Calculated properties

[r²SCAN] tetragonal Ga2Pd2Ba (I4/mmm): unit-cell volume = 221.3 Å³, number of formula units Z = 2
[r2SCAN+rVV10] orthorhombic AlCdF5 (Immm): cell volume = 181.0 Å³, number of formula units Z = 2
[r2SCAN+U] monoclinic AlMoO4H2 (P2_1): unit cell volume (16 atoms) = 132.5 Å³
[MACE-MPA-0 (machine-learned potential)] YNiAl2 (Cmcm): unit-cell volume (Z = 4) = 285.5 Å³
[DFT-LDA] tetragonal PtTaSr (P4/nmm): unit cell volume = 145.7 Å³, number of atoms in the cell = 6
[HSE] orthorhombic SO3 (Pnma) (remark: doubtful: it relaxed to a cell whose proportions differ from the given one's by over 8%): volume of the conventional unit cell = 206.6 Å³, number of formula units Z = 4
[r2SCAN+rVV10] triclinic Al6MgNaTe10 (P1): unit cell volume = 1149 Å³, number of formula units Z = 2
[SevenNet-l3i5 (machine-learned potential)] rhombohedral GaIn3O6 (R3): unit cell volume (hexagonal axes) = 372.0 Å³, number of formula units Z = 3
[r²SCAN] tetragonal Pb2Al2KCs (P4mm): cell volume V (6 atoms) = 209.3 Å³
[SevenNet-l3i5 (machine-learned potential)] trigonal Zn2Au2LuMg (P-3m1): cell volume V (6 atoms) = 114.7 Å³
[r2SCAN+rVV10] Ag2Zn3SiAs4 (Pmma): unit cell volume (80 atoms) = 1607 Å³, volume per atom = 20.09 Å³
[r2SCAN+SOC] tetragonal BiNa (P4/mmm): conventional cell volume (2 atoms) = 57.39 Å³
[r²SCAN] Pd7S4 (P21212): volume of the conventional unit cell = 354.9 Å³, number of formula units Z = 2
[r²SCAN] tetragonal Zn4RuTi3 (P4/mmm): unit cell volume = 119.5 Å³, number of formula units Z = 1
[PET-OMat-S (machine-learned potential)] ZrTiNi2Ge2 (R3m): cell volume V (hexagonal axes) = 289.1 Å³, number of formula units Z = 3
[GGA-PBE] MgPbSSe (R3m): unit cell volume (hexagonal axes, Z = 3) = 286.3 Å³
[r²SCAN] rhombohedral V3Ge2C2 (R-3m): cell volume V (hexagonal axes) = 245.1 Å³, number of formula units Z = 3
[HSE] rhombohedral Al2In2PSb3 (R3m): unit cell volume (hexagonal axes) = 712.8 Å³, number of formula units Z = 3
[r²SCAN] 10H-SiC (P3m1): unit-cell volume = 206.4 Å³, number of formula units Z = 10
[r²SCAN] cubic Al2CuPt (Fm-3m): conventional cell volume (16 atoms) = 219.5 Å³
[TM] cubic BiAuSr2 (Fm-3m): unit-cell volume = 491.4 Å³, number of atoms in the cell = 16
[HSE] monoclinic PbAlPd2 (P2_1/c): volume of the conventional unit cell (16 atoms) = 291.8 Å³
[GGA-PBEsol] orthorhombic PtFe5 (Cmmm): cell volume V (Z = 2) = 144.7 Å³
[rigid-ion Morse (force field)] Mg2ZnNiO4 (Cmmm) (remark: not the ground state): unit cell volume (Z = 2) = 149.1 Å³, volume per atom = 9.322 Å³
[WC] CuAu-ordered InCuS2 (P-4m2): unit cell volume = 83.39 Å³, number of formula units Z = 1, volume per atom = 20.85 Å³
[HISS+SOC] Hg3In3As2PSe3 (Cm): unit cell volume = 662.0 Å³, number of formula units Z = 2, volume per atom = 27.58 Å³
[PET-MAD-S 1.6+D3(BJ) (machine-learned potential)] cubic TlFrCl3 (Fm-3m): unit cell volume (Z = 8) = 1323 Å³, volume per atom = 33.09 Å³
[GGA-PBEsol] cubic ZrNF (F-43m) (remark: doubtful): cell volume = 136.9 Å³, number of atoms in the cell = 12
[GGA-PBE] trigonal Mo2Zr4BN (P-3m1): cell volume (Z = 1) = 131.7 Å³
[WC] tetragonal NbZrPb2O6 (P4/mmm): conventional cell volume = 137.5 Å³, number of formula units Z = 1
[r2SCAN+U] orthorhombic VCu2O3 (Pccm): conventional cell volume = 338.4 Å³, number of atoms in the cell = 24
[PET-MAD-S 1.6 (machine-learned potential)] trigonal PbCaSO6 (P312): unit cell volume = 111.6 Å³, number of formula units Z = 1, volume per atom = 12.40 Å³